Formula  Space group  Theory  Result
InGa₅N₆  C2, No. 5  HSE06  cell volume 287.7 Å³; number of formula units Z 2
Sc₂Ti₂PSb  I4mm, No. 107  SevenNet-l3i5 (machine-learned potential)  cell volume 230.0 Å³; number of formula units Z 2; volume per atom 19.17 Å³
Fe7NiB4  Amm2  PBE  cell volume (24 atoms) 215.6 Å³
Sr₂MnO₃Cl  P4/nmm, No. 129  r²SCAN+U  cell volume 220.8 Å³; number of atoms in the cell 14
Li₂SnN₂  P3̄m1, No. 164  PW91  cell volume 53.16 Å³; number of atoms in the cell 5
KMn2As2  I4/mmm  r²SCAN  cell volume (Z = 2) 226.9 Å³
germanium dioxide (GeO₂)  C2/m, No. 12  MACE-MPA-0 (machine-learned potential)  cell volume 184.9 Å³; number of formula units Z 6
SrCo2O3  Cmmm  PET-OMat-S (machine-learned potential)  cell volume (12 atoms) 164.3 Å³; volume per atom 13.69 Å³
BeGeBi₂  P3m1, No. 156  PET-OMAD-S (machine-learned potential)  cell volume 110.6 Å³; number of formula units Z 1
VCO₃  R3̄c, No. 167  PBE  cell volume (hexagonal axes) 296.1 Å³; number of formula units Z 6
Pd₂Cd  P6₃/mmc, No. 194  PET-MAD-S 1.6 (machine-learned potential)  cell volume (Z = 8) 411.5 Å³
HfZrTiN₃  Cm, No. 8  PET-MAD-S 1.6 (machine-learned potential)  cell volume (12 atoms) 133.7 Å³
zinc-blende GaP  F-43m  r²SCAN  cell volume 161.8 Å³; number of formula units Z 4
In₅As₄Sb  R3m, No. 160  r²SCAN+D4+SOC  cell volume (hexagonal axes) 884.4 Å³; number of formula units Z 3
YCuTe₂  R3m, No. 160  HSE06+D3  cell volume (hexagonal axes) 330.7 Å³; number of formula units Z 3; volume per atom 27.56 Å³
Mg₄Zn₄TeS₇  F4̄3m, No. 216  r²SCAN  cell volume 1423 Å³; number of formula units Z 4
AuGeAs  P3m1, No. 156  WC  cell volume (Z = 1) 57.54 Å³
MoP  Cmcm  PBEsol  cell volume 109.5 Å³; number of atoms in the cell 8
In₅NAs₄  R3m, No. 160  PET-OMat-S (machine-learned potential)  cell volume (hexagonal axes, 30 atoms) 804.1 Å³; volume per atom 26.80 Å³
NaRuS₂  P3̄m1, No. 164  r²SCAN-L  cell volume 70.81 Å³; number of atoms in the cell 4
Hg2SSe  P3m1  PBEsol+D3(BJ)  cell volume 106.7 Å³; number of atoms in the cell 4; volume per atom 26.68 Å³
BaMnF5  P212121  r²SCAN+U  cell volume 398.2 Å³; number of atoms in the cell 28
YThCo₄B₄  P4/mmm, No. 123  r²SCAN  cell volume 121.7 Å³; number of atoms in the cell 10
MgBe₂N₂  P3̄m1, No. 164  PBEsol  cell volume (5 atoms) 37.92 Å³
MgHg₃Se₂Te₂  Cmm2, No. 35  r²SCAN  cell volume 508.6 Å³; number of atoms in the cell 16
Mg₄CdO₅  R3̄m, No. 166  MACE-MPA-0 (machine-learned potential)  cell volume (hexagonal axes) 312.5 Å³; number of formula units Z 3
Ni₆InSi₆  P6/mmm, No. 191  PBE  cell volume 165.0 Å³; number of formula units Z 1
Al₂BN₃  Cmc2₁, No. 36  MACE-MPA-0+D3(BJ) (machine-learned potential)  cell volume (24 atoms) 206.9 Å³; volume per atom 8.620 Å³
MnZnGa  P4/nmm  PBEsol  cell volume (Z = 2) 85.33 Å³
Cs2La2ZnCdTe6  Amm2  r²SCAN  cell volume 969.4 Å³; number of formula units Z 2
MgCd₂Zn₂O₅  Cc, No. 9  SevenNet-l3i5+D3(BJ) (machine-learned potential)  cell volume 548.5 Å³; number of formula units Z 4
Cu2CdSiSTe3  Cm  r²SCAN  cell volume 408.6 Å³; number of atoms in the cell 16; volume per atom 25.54 Å³